DFT results

Calculations on In$_{3}$CrF$_{6}$ (space group No. 128) with r2SCAN+U yield a splitting between the top valence band and the next same-spin band of 0.57 eV.